Task: estimate the DFT-r2SCAN result for K2Sn(NH2)6 (R-3).
Answer: vibrational entropy (50 K) 34 J/(mol K), vibrational entropy (100 K) 97 J/(mol K), vibrational entropy (200 K) 216 J/(mol K), vibrational entropy (298 K) 317 J/(mol K), vibrational entropy (600 K) 542 J/(mol K) and vibrational entropy (1000 K) 739 J/(mol K)

Task: estimate the DFT-r2SCAN result for Ca4Au9Al13 (P-6m2).
Answer: energy above hull 0.0 meV/atom, cohesive energy 3.94 eV/atom, states at Fermi level 0.34 per eV per atom, unenhanced Sommerfeld coefficient 20.5 mJ/(mol K²), density 7.65 g/cm³ and formation energy with spin-orbit coupling -0.674 eV/atom

Task: estimate the DFT-r2SCAN result for Pd7CuAs2 (I4/mmm).
Answer: energy above hull 42 meV/atom, cohesive energy 4.11 eV/atom, states at Fermi level 0.39 per eV per atom, unenhanced Sommerfeld coefficient 9.2 mJ/(mol K²) and density 10.14 g/cm³

Task: estimate the DFT-r2SCAN result for La50Ti50 metallic glass (remark: a learned potential made the glass; the alloy has partly unmixed).
Answer: states at Fermi level 1.3 per eV per atom and bare Sommerfeld coefficient 3.6 ×10⁻⁴ k_B/K per atom

Task: estimate the r2SCAN, quasi-harmonic to first order, at constant pressure, with the electrons' part, if any result for Al2ZrO5 (Pmmn).
Answer: heat capacity at constant pressure at 300 K by r2SCAN 136.8 J/(mol K)

Q: What does PBEsol+DMFT give for TaNiSi (F-43m) (external pressure of 15 GPa)?
A: The electronic heat capacity coefficient γ is 5.022 mJ/(mol K²).

Task: estimate the PBEsol+DMFT result for Ni5Cu (P-6m2).
Answer: electronic heat capacity coefficient γ 130.68 mJ/(mol K²)

Task: estimate the DFT-r2SCAN result for laurionite-type Ba(OH)Cl.
Answer: vibrational entropy (50 K) 14.8 J/(mol K), vibrational entropy (100 K) 41.6 J/(mol K), vibrational entropy (200 K) 83.6 J/(mol K), vibrational entropy (298 K) 112.8 J/(mol K), vibrational entropy (600 K) 171.2 J/(mol K) and vibrational entropy (1000 K) 216.4 J/(mol K)